Computed values

Rh4Ba2Si5 (space group Cmcm) by r2SCAN → PDOS(E_F) of barium 5d orbitals per eV per atom of Ba 0.11, PDOS(E_F) of rhodium 4d orbitals per eV per atom of Rh 0.23, PDOS(E_F) of silicon 3p orbitals per eV per atom of Si 0.15
Rb2NaPuCl6 (space group P21/c) by r2SCAN+U → magnitude of C_Q(Na) 0.369 MHz, highest nuclear quadrupole resonance frequency of sodium 0.189 MHz
NiTaSi (space group F-43m), -2% biaxial strain parallel to (001) by PBEsol → N(E) within ~0.2 eV of E_F 0.716 states/eV per atom, average Fermi velocity 3.906 10⁵ m/s, directionally averaged bare plasma frequency 4.779 eV, unscreened plasma energy in the basal plane 4.889 eV, ω_p ∥ c 4.551 eV, orientation-averaged ρλ product 9.196 10⁻¹⁶ Ω m²
ScRb2Si4O10F (space group I4/m) by r2SCAN → 2p orbital population per O atom (occupied states) 5.2, O 2p-band center vs. VBM (occupied states) -2.69 eV, 2p orbital population per F atom (occupied states) 5.6, F 2p-band center vs. VBM (occupied states) -3.14 eV
RbV3O8 (space group P21/m), (011) surface, ending in O over O and O by r2SCAN → specific surface energy 0.32 J m-2
Pd3Ca4Ge (space group Pmm2) by r2SCAN → Pd–Ge nearest-neighbor distance 2.53 Å, closest Pd–Pd contact distance 2.76 Å, Ca–Pd nearest-neighbor distance 2.93 Å
Ti3Y4GeO14 (space group R-3m), interstitial H by HSE06 → (+/-) transition level above the valence band 3.66 eV, (+/-) transition level below the conduction band 0.83 eV
Ti2ScBa3O9 (space group P-3m1) by r2SCAN → EFG V_zz (Sc) -0.36 ×10²¹ V/m², Sc-site field-gradient asymmetry parameter 0.00, magnitude of C_Q(Sc) 1.93 MHz, highest nuclear quadrupole resonance frequency of scandium 0.414 MHz, EFG V_zz (Ti) 0.34 ×10²¹ V/m², Ti-site field-gradient asymmetry parameter 0.00
FeY2C4 (space group Ibam) by r2SCAN → mean Y on-site force constant 171 N/m, mean Fe on-site force constant 326 N/m, mean C on-site force constant 335 N/m
PoSe2 (space group C2/m) by LDA (remark: doubtful: it relaxed to a cell whose proportions differ from the given one's by over 8%) → softest optical mode frequency at q = 0 (negative if unstable) 44.80 cm⁻¹
ZnCuPd2 (space group P4/mmm) by r2SCAN → L* (CIELAB colour) 81, CIELAB a* 1, b* coordinate in CIELAB colour space 5, C* (CIELAB color) 5
AuCu4Pt (space group Pmmm) by r2SCAN → N(E_F) with SOC 0.30 per eV per atom
Ru5Ta4Hf (space group P4/mmm) by r2SCAN → total spin mag. moment incl. SO coupling 0.23 μB per formula unit
AlPd2Zr (space group P63/mmc) by PET-OMAD-S (machine-learned potential) → Voigt–Reuss–Hill shear modulus 51.61 GPa, aggregate Young's modulus Y (VRH) 138.5 GPa, C11 221.6 GPa, C12 120.5 GPa, C13 91.80 GPa, C33 257.4 GPa
Bi5MnLa3 (space group P63/mcm) by r2SCAN → bulk modulus B_0 53 GPa
β-Si3N4 (space group P63/m), interstitial Si by HSE06 → PL band width W(300 K) for electron capture by the +2 state 0.56 eV
CaMg3C4O12 (space group R32), O vacancy defect, on the 18f position with (x, y, z) = (0.01, 0.21, 0.18) by r2SCAN with HSE06 band edges (remark: further charges may be stable) → (2+/0) transition level above the valence band 2.55 eV, (2+/0) transition level below the conduction band 4.48 eV, (0/-) acceptor level above the valence band 5.77 eV, (0/-) acceptor level below the conduction band 1.26 eV, (-/2-) double acceptor level above the valence band 6.49 eV, (-/2-) double acceptor level below the conduction band 0.54 eV
ScCuSeS (space group C2/m), p-type transport by r2SCAN + SOC (remark: The undoped crystal's own electrons and holes change the coefficient by 10 μV/K or more up to 10¹⁸ per cm³ at 900 K, and the second set's often at heavier doping and lower temperature too. Those values hang on the gap, and on giving electrons and holes the same relaxation time. r2SCAN usually makes a gap too narrow. HSE06 gives these bands a gap of 1.63 eV) → maximum S²σ/τ at 300 K 11 ×10¹⁰ W/(m K² s), maximum S²σ/τ at 600 K 33 ×10¹⁰ W/(m K² s), maximum S²σ/τ at 900 K 56 ×10¹⁰ W/(m K² s)
MnTl2NaBr6 (space group P-1) by r2SCAN+U+rVV10 → net spin moment 0.40 μB/atom
GaMg2Sc (space group P4/mmm) by r2SCAN → G-modulus 32.7 GPa, elastic modulus 83.0 GPa, Poisson ratio 0.27, crystal density 3.41 g/cm³, bulk modulus −V(∂P/∂V) 59.5 GPa, universal anisotropy index A^U 5.8
Zn5Ni3 (space group Cmmm) by r2SCAN → wavelength of the reflectance dip 510 nm, reflectance at the local minimum of the reflection spectrum 41 %
(110)-oriented Zr2Lu2O7 surface (space group C2/m), 10.9 Å thick layer by HSE06 → surface ionization potential (IP) 7.54 eV
β-Li3PO4 (space group Pmn21), substitutional F impurity at the O site, Wyckoff site 2a, (x, y, z) = (0, 0.82, 0.83), atomic chemical potentials minimizing the defect formation energy by r2SCAN with HSE06 band edges (remark: further charges may be stable) → midgap formation energy 1.54 eV
Al3Pd4La2Ca (space group P-4m2) by r2SCAN → wavelength of the reflectance dip 410 nm, reflectance at the local minimum of the reflection spectrum 35 %
Zn2SrBaO4 (space group Pmn21) by SevenNet-0+D3(BJ) (machine-learned potential) → bulk modulus B_0 96 GPa
olivine MnMgSiO4 by HSE06 → electronic part of the relative permittivity (ε_el) 2.95, refractive index (RI) 1.72, double refraction 0.006, sub-bandgap reflectance 0.070, electronic contribution to the polarizability 7.28 Å³ per formula unit
Y2MgSnO6 (space group R3) by r2SCAN → ordinary refractive index 1.966, refractive index n_c (E ∥ c) 1.917
Cu3Al2Se6O18 (space group P21/c) by r2SCAN → E above hull 0.0 meV/atom, crystal binding energy relative to isolated atoms 4.17 eV atom⁻¹, crystal density 4.51 g/cm³
VOF3 (space group P21/c) by r2SCAN + SOC → spin splitting ΔE_VB 0.00 meV, valence-band linear Rashba/Dresselhaus spin-splitting coefficient 0.00 eV Å, spin-splitting energy ΔE (CB) 0.00 meV, spin-splitting coefficient α for conduction electrons 0.00 eV Å
AlYCaO4 (space group I4mm) by r2SCAN → NLO coefficient d_powder 1.45 pm/V, maximum second-order NLO coefficient d for co-polarized fundamental and SH waves 2.60 pm/V, Miller coefficient 0.065 pm/V
RuLa4N (space group C2/m) by r2SCAN+rVV10 → La–N nearest-neighbor distance 2.47 Å, La–Ru nearest-neighbor distance 2.69 Å
SnSi5N8 (space group Pm), applied [010]–[001] shear of +6.75% by LAK → m_e* 0.51 mₑ